formula, symmetry, system, method, result
Y3Al2Sn4, #12, -, DFT (r2SCAN), elastic constant (C46) 5.0 GPa
Ti2Fe3Si, #194, "double counting: fixed, bands: pbesol, kelvin: 600", PBEsol+DMFT at 600 K with a fixed double counting, "magnetic ions' share of the states at the poorer edge of the gap by DMFT, taken as 0 if there is no gap or a wide band sets it 0.00 %"
MoCr22C6, #225, -, DFT (r2SCAN), states at the Fermi level 0.60 per eV per atom
Ta2WGe6, #21, "(001) facet, 6.7 Å slab", DFT (r2SCAN), surface energy 1.78 J/m²